According to r2SCAN+rVV10, Ag4P3 in P2_1/m has an energy of formation of 0.03 eV per atom.
At the PBEsol level, InGa2AsBi2 in I-4m2 shows an energy of formation of 0.01 eV per atom.
At the r2SCAN+rVV10 level, SnGeF6 in R-3 shows an energy of formation of -2.61 eV per atom.
According to BLYP, BiSr2SbO6 in C2/m (remark: doubtful: it includes the strain energy of another functional's geometry) has an energy of formation of -1.99 eV per atom.
According to r2SCAN+U, NaLi2CeI6 in R3 has an energy of formation of -1.52 eV per atom.
At the r2SCAN+U level, AlIn7Fe6O21 in P6_3/m shows an energy of formation of -1.93 eV per atom.
According to r²SCAN, AuCsP in C2/m has an energy of formation of -0.56 eV per atom.
According to r2SCAN+D3(BJ)-ATM+SOC, K3Cs3H4F2 in C2 has an energy of formation of -1.15 eV per atom.
According to rev-vdW-DF2, Sc2Sn2Se5 in P-3m1 has an energy of formation of -1.10 eV per atom.
According to r2SCAN+rVV10, CaSHBr in P6_3mc has an energy of formation of -1.52 eV per atom.
According to r²SCAN, Zr3N4 in Pnma has an energy of formation of -1.74 eV per atom.
At the r2SCAN+rVV10 level, NiCoLaCa in Amm2 (remark: doubtful: it includes the strain energy of another functional's geometry) shows an energy of formation of 0.06 eV per atom.
At the r²SCAN level, Gd2UHfO8 in Pmm2 shows an energy of formation of -3.65 eV per atom.
At the PBEsol level, Ca2N in R-3m shows an energy of formation of -0.84 eV per atom.
According to r2SCAN+U, CoZn2F6 in C2/c has an energy of formation of -2.44 eV per atom.
At the r²SCAN level, IrCo5Mn6 in Immm shows an energy of formation of -0.17 eV per atom.
At the r2SCAN+U level, Li4CrW3O12 in P1 shows an energy of formation of -2.30 eV per atom.
According to r2SCAN+rVV10, Sb3TeS6 in P2_1/m has an energy of formation of -0.14 eV per atom.
At the r2SCAN+rVV10 level, Y3Te2 in R-3m shows an energy of formation of -1.21 eV per atom.
According to r²SCAN, Au5Ba in P6/mmm has an energy of formation of -0.49 eV per atom.
At the r²SCAN level, TlPd5P in P4/mmm shows an energy of formation of -0.45 eV per atom.
At the HSE06 level, Cu3NiPd in C2/c (remark: doubtful: it includes the strain energy of another functional's geometry) shows an energy of formation of -0.01 eV per atom.
At the r2SCAN+rVV10 level, calcite-type AlBO3 in R-3c shows an energy of formation of -3.02 eV per atom.
According to r²SCAN, Y2Pt2O7 in Fd-3m has an energy of formation of -2.25 eV per atom.
At the r²SCAN level, Sn4TiGe3O12 in R-3 shows an energy of formation of -1.88 eV per atom.
According to PBEsol, Mg5Pd4Ni in P4/mmm has an energy of formation of -0.58 eV per atom.
At the r²SCAN level, rutile MgF2 in P4_2/mnm shows an energy of formation of -3.83 eV per atom. When MgF2 (P42/mnm) is measured, the formation enthalpy is -1124.2 kJ/mol (sellaite, 298.15 K).
According to RPA@r2SCAN, ScAgF4 in P4/mmm has an energy of formation of -3.07 eV per atom.
At the r²SCAN level, La2PdPtIn2Ga4 in C222 shows an energy of formation of -0.75 eV per atom.
According to r²SCAN, Ag2Ca3Ge3 in Cmcm has an energy of formation of -0.55 eV per atom.
At the r2SCAN+U+rVV10 level, TiBr2 in P6_3mc shows an energy of formation of -1.47 eV per atom. Experimentally, TiBr2 (P-3m1) has a formation enthalpy of -402 kJ/mol (298.15 K).
According to r²SCAN, Sc6PTe3Se2 in C2/m has an energy of formation of -1.59 eV per atom.